Computed values

[r2SCAN+rVV10] PbInBr₃ (No. 11): rms displacement along one axis at 0 K (Pb) = 0.044 Å, rms displacement along one axis at 0 K (In) = 0.060 Å, rms displacement along one axis at 0 K (Br) = 0.059 Å
[r2SCAN] Ruddlesden–Popper Sr₃Ti₂O₇: rms displacement along one axis at 0 K (Sr) = 0.040 Å, rms displacement along one axis at 0 K (Ti) = 0.039 Å, rms displacement along one axis at 0 K (O) = 0.060 Å